Computed values

DFT (r2SCAN) predicts that F₆PtZn (P3̄1c, no. 163) (at 300 K) has a κ_L along a of 4.6 W m-1 K-1, a lattice thermal conductivity along the b axis of 4.6 W m-1 K-1 and a lattice thermal conductivity κ_l in the c direction of 6.7 W m-1 K-1. DFT (r2SCAN) gives Be₂H₂PRb (Cmcm, no. 63) (at 300 K) a κ_L along a of 1.8 W m-1 K-1, a lattice thermal conductivity along the b axis of 1.9 W m-1 K-1 and a lattice thermal conductivity κ_l in the c direction of 12 W m-1 K-1. DFT (r2SCAN) predicts that O₂Pb (C2/m, no. 12) (at 600 K) has a κ_L along a of 3.2 W m-1 K-1, a lattice thermal conductivity along the b axis of 6.3 W m-1 K-1 and a lattice thermal conductivity κ_l in the c direction of 2.8 W m-1 K-1. r²SCAN+rVV10 gives AlLa₃MnSe₇ (P6₃, no. 173) (at 600 K) a κ_L along a of 0.64 W m-1 K-1, a lattice thermal conductivity along the b axis of 0.64 W m-1 K-1 and a lattice thermal conductivity κ_l in the c direction of 0.91 W m-1 K-1. DFT (r2SCAN) gives O₇Sr₂V₂ (P1̄, no. 2) (at 300 K) a κ_L of 1.8 W m-1 K-1, an isotopically pure κ_ph of 1.8 W m-1 K-1, a lattice thermal conductivity at a grain size of 100 nm of 1.5 W m-1 K-1, a lattice thermal diffusivity of 0.82 mm²/s, a volumetric heat capacity at constant volume of 2.18 MJ/(m³ K) and a heat-capacity-weighted anharmonic linewidth (% of frequency) of 3.6. DFT (r2SCAN) gives CaCoN (P4₂/mmc, no. 131) (at 600 K) a κ_L along a of 14 W m-1 K-1, a lattice thermal conductivity along the b axis of 14 W m-1 K-1 and a lattice thermal conductivity κ_l in the c direction of 3.5 W m-1 K-1. DFT (r2SCAN) predicts that IrO₆ScY (P3̄1c, no. 163) (at 600 K) has a κ_L along a of 3.7 W m-1 K-1, a lattice thermal conductivity along the b axis of 3.7 W m-1 K-1 and a lattice thermal conductivity κ_l in the c direction of 2.9 W m-1 K-1. r²SCAN+rVV10 predicts that Ba₂S₂Te₂Zr (I4/mmm, no. 139) (at 300 K) has a κ_L of 3.0 W m-1 K-1, an isotopically pure κ_ph of 3.0 W m-1 K-1, a lattice thermal conductivity at a grain size of 100 nm of 2.4 W m-1 K-1, a lattice thermal diffusivity of 2.4 mm²/s, a volumetric heat capacity at constant volume of 1.26 MJ/(m³ K) and a heat-capacity-weighted anharmonic linewidth (% of frequency) of 2.9.